First-principles data

Q: What does r2SCAN with HSE06 band edges give for O-site C (C$_\text{O}$) in θ-Al$_{2}$O$_{3}$ (C2/m) (4i site at (0.5, 0, 0.76), under the growth conditions most favorable for the defect) (remark: further charges may be stable)?
A: The formation energy at the VBM for charge state +4 is -2.51 eV, the formation energy at the VBM for charge state +3 is -1.57 eV, the formation energy at the VBM for charge state +1 is 1.70 eV, the formation energy at the VBM for charge state 0 is 3.96 eV and the formation energy at the VBM for charge state -1 is 7.81 eV.